Task: estimate the GGA-PBEsol result for B19 MoIr [Pmma].
Answer: bulk resistivity at room temperature 10.1 uOhm cm

Q: What does HSE give for NiMnI2 [P3m1]?
A: The calculated minimum direct band gap is 2.01 eV.

Task: estimate the PET-MAD-S 1.6 (machine-learned potential) result for Si3As3N [P63/m].
Answer: compression modulus 78 GPa

Task: estimate the r2SCAN+rVV10 result for Rb2CuRhBr6 [Fm-3m].
Answer: V/N 26.9 Å³/atom